Q: What does GGA-PBEsol give for CdPbP2 (I-42d)?
A: The G_VRH is 25.03 GPa, the Young's modulus (Voigt–Reuss–Hill average) is 65.50 GPa, the elastic stiffness constant C11 is 77.30 GPa, the elastic stiffness constant C12 is 46.99 GPa, the elastic stiffness constant C13 is 46.40 GPa and the elastic stiffness constant C33 is 78.37 GPa.

Q: What does HSE06 hybrid DFT give for substitutional F on the S site in wittichenite (BiCu3S3) (site 4a at 0.09 0.81 0.43)?
A: The trap level E_t − E_v (-1/+1) is 1.03 eV and the trap depth E_c − E_t (-1/+1) is 0.68 eV.

Task: estimate the r²SCAN+rVV10 result for Sn5SbTe4 (I4/m).
Answer: g(E_F) 0.36 per eV per atom

Q: What does r2SCAN meta-GGA give for the (010) surface of TiTa5C3 (C2/m)?
A: The WF is 3.84 eV.

Q: What does r2SCAN meta-GGA give for BaPt2Zn3 (C2/m)?
A: The width of the photon-energy range with hyperbolic dispersion is 0.00 eV and the average interband ε₂ between 800 and 2500 nm is 43.

Q: What does r2SCAN meta-GGA give for Ba4RhTi3O12 (P3m1)?
A: The mean Bader charge on barium atoms is 1.60 e, the mean Bader charge on rhodium atoms is 1.55 e, the mean Bader charge on titanium atoms is 2.29 e and the mean Bader charge on oxygen atoms is -1.24 e.

Q: What does r2SCAN meta-GGA give for Sc5MgNi4 (P4/mmm)?
A: The bulk modulus is 85 GPa.

Q: What does HSE06 hybrid DFT give for cesium niobate (CsNbO3) (R3m) (on the lattice of TlNbO3) (remark: without LO-TO splitting)?
A: The highest Γ-point phonon frequency is 648 cm-1.